Calculated properties

Ti3NbSi2 in Cmcm / DFT (r2SCAN) / cell volume V 374.9 Å³ / number of atoms in the cell 24
tetragonal SiO2 in I4/mmm, No. 139 / DFT-PBEsol / volume of the conventional unit cell (24 atoms) 423.9 Å³
CsGaS2-mC16 in C2/c / DFT (r2SCAN) / volume of the conventional unit cell 504.0 Å³ / number of formula units Z 4
monoclinic Cu2ZnIn2Se2S3 in Cm, No. 8 / DFT-PBEsol / volume of the conventional unit cell 433.8 Å³ / number of formula units Z 2 / volume per atom 21.69 Å³
monoclinic Mn2O(BO3) in P21/c, No. 14 / r²SCAN+U / cell volume V (Z = 4) 288.7 Å³ / volume per atom 10.31 Å³
trigonal WMoS3Se in P3m1, No. 156 / PET-MAD-S 1.6+D3(BJ) (machine-learned potential) / volume of the unit cell 111.2 Å³ / number of formula units Z 1
rhombohedral Cd2AlAsS2 in R3m, No. 160 / r²SCAN+rVV10 / unit cell volume (hexagonal axes, Z = 3) 433.1 Å³ / volume per atom 24.06 Å³
hexagonal TiTe in P63/mmc, No. 194 / r²SCAN+rVV10 / volume of the unit cell 90.72 Å³ / number of atoms in the cell 4 / volume per atom 22.68 Å³
monoclinic Zn3Al2Te6 in C2, No. 5 / DFT (r2SCAN) / unit cell volume (22 atoms) 662.4 Å³
orthorhombic Ag2CrO4 in Pnma, No. 62 / revPBE (remark: it relaxed far from the starting structure) / cell volume V 670.3 Å³ / number of atoms in the cell 28
tetragonal Na2CuAsS4 in I-42m, No. 121 / DFT-PBEsol / unit cell volume (16 atoms) 357.7 Å³
tetragonal CsNaMn2As2 in P4mm, No. 99 / DFT (r2SCAN) / volume of the conventional unit cell 161.2 Å³ / number of formula units Z 1 / volume per atom 26.86 Å³